Calculated properties

formula  space group  case  method  average nearest-neighbor distance [angstrom]  film thickness measured between the outermost atomic centers [angstrom]  smallest interatomic separation [angstrom]
cesium potassium iodide (Cs2KI3)  P-3m1, #164  (11-20) surface, t_film = 7.9 Å  HSE06  3.671  5.553  3.497